Task: estimate the HSE06 result for diffusion of interstitial gallium in bixbyite diindium trioxide (q=+3).
Answer: E$_m$ (3D) 1.16 eV

Task: estimate the r2SCAN+rVV10 result for monoclinic barium lanthanum yttrium telluride (Ba$_3$LaY$_2$Te$_6$) (C2/m, no. 12).
Answer: Ba 5d contribution to N(E$_F$) in states per eV per Ba atom 0.55, La 5d contribution to N(E$_F$) in states per eV per La atom 1.14, La 4f contribution to N(E$_F$) in states per eV per La atom 0.17, Y 4d contribution to N(E$_F$) in states per eV per Y atom 1.02, Te 5s contribution to N(E$_F$) in states per eV per Te atom 0.003 and Te 5p contribution to N(E$_F$) in states per eV per Te atom 0.063